Simulation summary

crystal & symmetry & theory & result \\
\hline
bismuth selenide iodide & P6_3mc & HSE06+D3 & conventional cell volume (6 atoms) 194.7 Å³; volume per atom 32.45 Å³ \\
RbKZn2P2 & P-3m1 & MACE-MPA-0+D3(BJ) (machine-learned potential) & volume of the unit cell (6 atoms) 150.5 Å³; volume per atom 25.08 Å³ \\
Ca2IrNi3P4 & P-4m2 & r2SCAN meta-GGA & unit cell volume 147.0 Å³; number of formula units Z 1 \\
BeAlAsTe & Pmm2 & r2SCAN meta-GGA & volume of the conventional unit cell 91.48 Å³; number of formula units Z 1; volume per atom 22.87 Å³ \\
Ba2TiSnO6 & P4mm & PET-MAD-S 1.6 (machine-learned potential) & volume of the conventional unit cell (10 atoms) 135.7 Å³ \\
Sr2BN2F & Pnma & r2SCAN meta-GGA & cell volume (24 atoms) 393.1 Å³ \\
rock salt rubidium hydride & Fm-3m & DFT (PBEsol) & cell volume V (8 atoms) 208.1 Å³; volume per atom 26.02 Å³ \\
Sc3PbO & Pm-3m & HSE06 hybrid DFT & conventional cell volume (5 atoms) 88.60 Å³ \\